Formula & Symmetry & Theory & Remark & Result \\
\hline
VCo$_{7}$ & P-6m2, #187 & PBEsol & doubtful & density 9.202 g/cc; average distance from each atom to its closest neighbor 2.434 Å; length of lattice vector a 4.941 Å; lattice parameter c 3.956 Å; mean V-site bond distance (CN = 12) 2.462 Å \\
Mg$_{2}$Al$_{2}$O$_{5}$ & P2/m, #10 & r2SCAN & - & density 3.59 g/cc; energy above the convex hull of competing phases 31 meV atom⁻¹; E$_{coh}$ 5.92 eV atom⁻¹ \\
a-SiO$_{2}$-GeO$_{2}$-CaO (molar ratio 82:10:8) & - & r2SCAN+rVV10 & a learned potential made the glass; the cells have voids & density 2.47 g/cc \\
ordered Nb$_{2}$In$_{0.5}$Ga$_{0.5}$ & C2/m, #12 & PBEsol & - & density 8.672 g/cc; average distance from each atom to its closest neighbor 2.816 Å; length of lattice vector a 9.535 Å; unit-cell edge length b 3.452 Å; lattice parameter c 6.941 Å; β (conventional cell) 111.2 deg \\